Compound; Space group; Method; Result
MgTa2Ir3; P4/mmm; r²SCAN; "Ta 5d PDOS at E_F (states/eV/Ta atom) 1.04; Ir 5d PDOS at E_F (states/eV/Ir atom) 0.40"
MgCuAgAu; #129; r²SCAN; "Cu 3d PDOS at E_F (states/eV/Cu atom) 0.083; Ag 4d PDOS at E_F (states/eV/Ag atom) 0.035; Au 5d PDOS at E_F (states/eV/Au atom) 0.052"
Ca5Au2Bi; I4/mcm; r²SCAN; "Ca 3d PDOS at E_F (states/eV/Ca atom) 0.45; Au 5d PDOS at E_F (states/eV/Au atom) 0.031; Bi 6s PDOS at E_F (states/eV/Bi atom) 0.007; Bi 6p PDOS at E_F (states/eV/Bi atom) 0.14"
Y3Rh2; R-3; r²SCAN; "Y 4d PDOS at E_F (states/eV/Y atom) 0.62; Rh 4d PDOS at E_F (states/eV/Rh atom) 0.25"
ScGa; Pm-3m; r²SCAN; "Sc 3d PDOS at E_F (states/eV/Sc atom) 0.58; Ga 4s PDOS at E_F (states/eV/Ga atom) 0.038; Ga 4p PDOS at E_F (states/eV/Ga atom) 0.12"
TiMn4Co10Ga5; #166; r²SCAN; "Ti 3d PDOS at E_F (states/eV/Ti atom) 0.28; Mn 3d PDOS at E_F (states/eV/Mn atom) 0.39; Co 3d PDOS at E_F (states/eV/Co atom) 0.52; Ga 4s PDOS at E_F (states/eV/Ga atom) 0.022; Ga 4p PDOS at E_F (states/eV/Ga atom) 0.17"
ScPd2In3; #26; r²SCAN; "Sc 3d PDOS at E_F (states/eV/Sc atom) 0.67; Pd 4d PDOS at E_F (states/eV/Pd atom) 0.12; In 5s PDOS at E_F (states/eV/In atom) 0.060; In 5p PDOS at E_F (states/eV/In atom) 0.26"
EuPd2; #227; r²SCAN; "Eu 5d PDOS at E_F (states/eV/Eu atom) 0.28; Eu 4f PDOS at E_F (states/eV/Eu atom) 0.78; Pd 4d PDOS at E_F (states/eV/Pd atom) 0.24"
ScCo3As2; #12; r²SCAN; "Sc 3d PDOS at E_F (states/eV/Sc atom) 0.43; Co 3d PDOS at E_F (states/eV/Co atom) 0.80; As 4s PDOS at E_F (states/eV/As atom) 0.018; As 4p PDOS at E_F (states/eV/As atom) 0.18"
SrAu6Si; R-3m; r²SCAN; "Sr 4d PDOS at E_F (states/eV/Sr atom) 0.31; Au 5d PDOS at E_F (states/eV/Au atom) 0.091; Si 3p PDOS at E_F (states/eV/Si atom) 0.66"
Y3Co7Cu2; #166; r²SCAN; "Y 4d PDOS at E_F (states/eV/Y atom) 0.43; Co 3d PDOS at E_F (states/eV/Co atom) 0.41; Cu 3d PDOS at E_F (states/eV/Cu atom) 0.074"
Eu4Bi2O; #139; r²SCAN+rVV10; "Eu 5d PDOS at E_F (states/eV/Eu atom) 0.040; Eu 4f PDOS at E_F (states/eV/Eu atom) 0.068; Bi 6s PDOS at E_F (states/eV/Bi atom) 0.003; Bi 6p PDOS at E_F (states/eV/Bi atom) 0.017; O 2p PDOS at E_F (states/eV/O atom) 0.010"
BaRh2Zn5; Immm; r²SCAN; "Ba 5d PDOS at E_F (states/eV/Ba atom) 0.64; Rh 4d PDOS at E_F (states/eV/Rh atom) 0.44; Zn 3d PDOS at E_F (states/eV/Zn atom) 0.010"
FeRuRh2Ir4; #123; r²SCAN; "Fe 3d PDOS at E_F (states/eV/Fe atom) 0.59; Ru 4d PDOS at E_F (states/eV/Ru atom) 1.36; Rh 4d PDOS at E_F (states/eV/Rh atom) 1.00; Ir 5d PDOS at E_F (states/eV/Ir atom) 0.87"
YFe6Si6; #191; r²SCAN; "Y 4d PDOS at E_F (states/eV/Y atom) 0.51; Fe 3d PDOS at E_F (states/eV/Fe atom) 0.47; Si 3p PDOS at E_F (states/eV/Si atom) 0.12"
MoSb; #129; r²SCAN+rVV10; "Mo 4d PDOS at E_F (states/eV/Mo atom) 0.72; Sb 5s PDOS at E_F (states/eV/Sb atom) 0.030; Sb 5p PDOS at E_F (states/eV/Sb atom) 0.17"
V2IrGe; #11; r²SCAN; "V 3d PDOS at E_F (states/eV/V atom) 0.80; Ir 5d PDOS at E_F (states/eV/Ir atom) 0.44; Ge 4s PDOS at E_F (states/eV/Ge atom) 0.022; Ge 4p PDOS at E_F (states/eV/Ge atom) 0.094"
AgGa5Al6; #12; r²SCAN; "Ag 4d PDOS at E_F (states/eV/Ag atom) 0.080; Ga 4s PDOS at E_F (states/eV/Ga atom) 0.12; Ga 4p PDOS at E_F (states/eV/Ga atom) 0.23; Al 3p PDOS at E_F (states/eV/Al atom) 0.21"
Fe2IrPt6; #69; r²SCAN; "Fe 3d PDOS at E_F (states/eV/Fe atom) 0.47; Ir 5d PDOS at E_F (states/eV/Ir atom) 1.04; Pt 5d PDOS at E_F (states/eV/Pt atom) 0.52"
Sc4Ru2Zn; #166; r²SCAN; "Sc 3d PDOS at E_F (states/eV/Sc atom) 0.75; Ru 4d PDOS at E_F (states/eV/Ru atom) 0.33; Zn 3d PDOS at E_F (states/eV/Zn atom) 0.006"
Ti3Ni2Au; #164; r²SCAN; "Ti 3d PDOS at E_F (states/eV/Ti atom) 0.74; Ni 3d PDOS at E_F (states/eV/Ni atom) 0.33; Au 5d PDOS at E_F (states/eV/Au atom) 0.12"
Ca6Mg5Ga; #71; r²SCAN; "Ca 3d PDOS at E_F (states/eV/Ca atom) 0.66; Ga 4s PDOS at E_F (states/eV/Ga atom) 0.024; Ga 4p PDOS at E_F (states/eV/Ga atom) 0.72"
Ti5Rh6Zn; #71; r²SCAN; "Ti 3d PDOS at E_F (states/eV/Ti atom) 1.17; Rh 4d PDOS at E_F (states/eV/Rh atom) 0.43; Zn 3d PDOS at E_F (states/eV/Zn atom) 0.008"
ScPd8Bi2; Immm; r²SCAN; "Sc 3d PDOS at E_F (states/eV/Sc atom) 0.33; Pd 4d PDOS at E_F (states/eV/Pd atom) 0.19; Bi 6s PDOS at E_F (states/eV/Bi atom) 0.069; Bi 6p PDOS at E_F (states/eV/Bi atom) 0.41"